Calculated properties

TlSnPS4 (Pna21) by r2SCAN+rVV10 → elastic constant C44 13.6 GPa, elastic constant C55 8.7 GPa, elastic constant C66 21.6 GPa
orthorhombic La2ZnS4 (#62) by r2SCAN+rVV10 → elastic constant C44 21.1 GPa, elastic constant C55 20.5 GPa, elastic constant C66 21.1 GPa
orthorhombic Mg2Pd3Zn3 (#47) by DFT-r2SCAN → elastic constant C44 72.9 GPa, elastic constant C55 68.9 GPa, elastic constant C66 35.2 GPa
K2CaCdP2 (Ibam) by r2SCAN+rVV10 → elastic constant C44 10.7 GPa, elastic constant C55 25.9 GPa, elastic constant C66 14.2 GPa
triclinic CaBi6O4(PO4)4 (#2) by DFT-r2SCAN → elastic constant C44 54.8 GPa, elastic constant C55 42.7 GPa, elastic constant C66 29.8 GPa, elastic constant C14 -2.2 GPa, elastic constant C15 -20.9 GPa, elastic constant C16 -6.7 GPa
Sr2ZnP2 (Ibam) by r2SCAN+rVV10 → elastic constant C11 90.5 GPa, elastic constant C12 41.4 GPa, elastic constant C13 36.4 GPa, elastic constant C22 107 GPa, elastic constant C23 25.8 GPa, elastic constant C33 101 GPa
monoclinic Sc6P2N (#14) by DFT-r2SCAN → elastic constant C44 90.5 GPa, elastic constant C55 60.0 GPa, elastic constant C66 67.1 GPa, elastic constant C15 -9.3 GPa, elastic constant C25 3.4 GPa, elastic constant C35 -12.2 GPa
Co2Si(P2O7)2 (C2/c) by r2SCAN+U → elastic constant C11 158 GPa, elastic constant C12 46.0 GPa, elastic constant C13 52.2 GPa, elastic constant C22 111 GPa, elastic constant C23 39.0 GPa, elastic constant C33 142 GPa
Li5NI2 (Immm) by DFT-r2SCAN → elastic constant C44 11.7 GPa, elastic constant C55 8.0 GPa, elastic constant C66 22.7 GPa
monoclinic Mg8Ga2Sn (#12) by DFT-r2SCAN → elastic constant C46 0.8 GPa
tetragonal Ta4ZnSi (#124) by DFT-r2SCAN → elastic constant C11 353 GPa, elastic constant C12 156 GPa, elastic constant C13 131 GPa, elastic constant C33 376 GPa, elastic constant C44 152 GPa, elastic constant C66 134 GPa
triclinic SrFeF6 (#2) by r2SCAN+U → elastic constant C11 91.1 GPa, elastic constant C12 50.1 GPa, elastic constant C13 26.7 GPa, elastic constant C22 63.8 GPa, elastic constant C23 36.1 GPa, elastic constant C33 68.7 GPa